Computed values

r2SCAN run on Ta4Nb4MnFe intermetallic (Cmmm) finished: mean Fe–neighbor distance (8 nearest neighbors) = 2.699 Å